Computed values

Magnéli phase purple tungsten oxide / r2SCAN+U / total magnetic moment per atom 0.00 μ_B/atom
Sr2Rh2Al (C2/c, No. 15) / DFT (r2SCAN) / L* (CIELAB colour) 77 / color coordinate a* -2 / b* (CIELAB color) 5 / C* (CIELAB color) 5
HfTiNb4 (P-1, No. 2) / DFT (r2SCAN) / DOS(E_F) (with SOC) 1.33 per eV per atom / atomization energy per atom with SOC 5.96 eV/atom
LiGa(BO3)(OH)·H2O (Cc, No. 9) / r2SCAN+rVV10 / volume per atom 10.6 Å^3/atom
Na3YSi6O15 (C2/m, No. 12) / DFT (r2SCAN) / formation energy from the elements -2.98 eV/atom
Al2CS (I-42d, No. 122), B_C / r2SCAN with HSE06 band edges / ZPL for capture of a valence-band hole (initial charge state -1) 1.63 eV / d_FC (hole capture, initial charge state -1) 0.44 eV / average vibrational quantum for hole capture by a center of charge -1 53 meV / lower bound on the Huang–Rhys factor S for hole capture in charge state -1 8.3 / classical barrier for nonradiative hole capture in charge state -1 0.80 eV / emission peak energy for radiative hole capture in charge state -1 1.19 eV
Hf4Zr3N8 (C2/m) / DFT (r2SCAN) / C11 509 GPa / C12 110 GPa / C13 111 GPa / C22 507 GPa / C23 111 GPa / C33 506 GPa
NpIr3B2 (P6/mmm) / DFT (r2SCAN) / theoretical energy band gap 0.00 eV